DFT results

GGA-PBEsol gives MgCdCu2O4 in Pm a conventional cell volume of 98.49 Å³ and a number of formula units Z of 1.

DFT-LDA predicts that NiRhAs2Se6 in #5 has a conventional cell volume (20 atoms) of 423.3 Å³.